Simulation summary

Ba3SnP3 (space group P21/c)
functional: r²SCAN+rVV10
effective mass of electrons: 0.90 m_e

LaGe2NbO8 (space group I-4)
functional: PBEsol
effective mass of electrons: 1.42 m_e

NaCaIrH6 (space group P4/nmm), +0.8% biaxial strain in the (001) plane
functional: mBJ
effective mass of electrons: 0.70 m_e

Tl4CdV5O15Cl (space group P4)
functional: r²SCAN
effective mass of electrons: 10.00 m_e